BSE on r2SCAN predicts that triclinic HgC₄F₆ (P1̄) has a carbon K-edge XANES linear dichroic signal of 20.54 Mb and a BSE depth of the lowest-energy C K-edge XAS peak below the CBM of 4.8 eV.